Formula; Space group; Functional; Remark; Net moment [μB per formula unit]
Nd3Ni2Sn7; Cmmm, orthorhombic; DFT-r2SCAN; 4f moments left out; 0.00
ThRe2Si2; Imma, orthorhombic; DFT-r2SCAN; -; 0.00
chalcopyrite MgSiP2; I-42d; LAK; -; 0.00
Bi2FeAlO6; C2/m, monoclinic; LAK; "doubtful; other calculations of this phase find no net moment"; 2.59
cadmium cyanamide (CdCN2); R3m, rhombohedral; DFT-r2SCAN; -; 0.00
Ba2UAg2S5; C2/m, monoclinic; DFT-HSE06; -; 2.0
Zr2WN4; Cm, monoclinic; DFT-r2SCAN; -; 0.00
AuAs2; Pa-3; DFT-r2SCAN; -; 0.00
Nb2MoSe; P4/nmm, tetragonal; DFT-PBEsol; -; 0.00
Y2Pd3Te3; Cc, monoclinic; r²SCAN+rVV10; -; 0.00
Cr3V3O10; P-1, triclinic; r²SCAN+U; -; 13.00
MgB4C2N2; P2_12_12, orthorhombic; DFT-r2SCAN; -; 0.00
HgSnCl6; P312, trigonal; r²SCAN+rVV10; -; 0.00
NaLi4F5; R-3m, rhombohedral; DFT-r2SCAN; -; 0.00
MnNiS2O8; P-3m1, trigonal; DFT-r2SCAN; another spin order may be lower; 7.00
HfNCl; R-3m; r²SCAN+D4; -; 0.00